First-principles data

| Formula | Symmetry | Theory | Remark | Result |
|---|---|---|---|---|
| tetragonal Ti5Mn4 | I4/mmm, No. 139 | r2SCAN | - | volume of the unit cell (18 atoms) 265.3 Å³; volume per atom 14.74 Å³ |
| SrCaO2 | P-3m1 | rigid-ion Morse (force field) | - | volume of the unit cell 122.7 Å³; number of formula units Z 2 |
| tetragonal Ag5Cu2 | I4/mmm, No. 139 | MACE-MPA-0 (machine-learned potential) | - | volume of the unit cell (Z = 2) 228.5 Å³; volume per atom 16.32 Å³ |
| K2Cu3InS4 | C222 | PBE | - | volume of the unit cell (Z = 2) 428.8 Å³ |
| trigonal Co9AgSn2 | P-3m1, No. 164 | MACE-MPA-0 (machine-learned potential) | - | volume of the unit cell 155.1 Å³; number of formula units Z 1 |
| Ag2GeSSe2 | Cmc21 | PBEsol | - | volume of the unit cell 566.4 Å³; number of formula units Z 4 |
| orthorhombic K2Co2Te2Cl | Cmmm, No. 65 | r²SCAN+rVV10 | - | volume of the unit cell 710.4 Å³; number of atoms in the cell 28; volume per atom 25.37 Å³ |
| rhombohedral W2Re2C3 | R-3m, No. 166 | r2SCAN | - | volume of the unit cell (hexagonal axes) 227.8 Å³; number of atoms in the cell 21 |
| cubic Fe | Fm-3m, No. 225 | r2SCAN | doubtful | volume of the unit cell (4 atoms) 40.28 Å³ |
| orthorhombic WCS | Pmmn, No. 59 | r²SCAN+rVV10 | - | volume of the unit cell (6 atoms) 96.96 Å³ |
| tetragonal Mn7Pd4Cu17 | P4mm, No. 99 | PBE | - | volume of the unit cell (Z = 1) 369.3 Å³ |
| tetragonal Co2Cu | I4/mcm, No. 140 | EAM (force field) | - | volume of the unit cell 145.1 Å³; number of atoms in the cell 12 |
| rhombohedral Ag2Au2Sn | R-3m, No. 166 | r²SCAN+rVV10 | - | volume of the unit cell (hexagonal axes) 279.8 Å³; number of formula units Z 3 |
| cristobalite-type GeO2 | P41212, No. 92 | LDA | - | volume of the unit cell (12 atoms) 155.0 Å³ |
| tetragonal V8H3 | I-4m2, No. 119 | r2SCAN | - | volume of the unit cell 228.4 Å³; number of atoms in the cell 22 |
| NaO3 | Imm2 | HSE06 | - | volume of the unit cell 102.4 Å³; number of atoms in the cell 8 |